Calculated properties

With DFT (r2SCAN), we obtain for the tetragonal Ge₂NdRu₂ (101) surface (space group I4/mmm) (half a layer of Nd termination above Ru) a shift of the outer Nd atoms toward the vacuum, relative to the slab midplane of -0.36 Å.
Calculations on the hexagonal CuEr₃S₇Sn (101̄0) surface (space group P6₃) (S termination above S and Er) with DFT (r2SCAN) yield a shift of the outer S atoms toward the vacuum, relative to the slab midplane of -0.21 Å.
With DFT (r2SCAN), we obtain for the (100) surface of α-SrCN2 (space group Pnma) (ending in N over Sr) a shift of the outer N atoms toward the vacuum, relative to the slab midplane of -0.15 Å.